Calculated properties

tetragonal BaCuSb in I4_1md
functional: r2SCAN+rVV10 shifted to the HSE06 gap
refractive index perpendicular to the c axis at 589 nm: 4.94
RI at 589 nm (along c): 4.68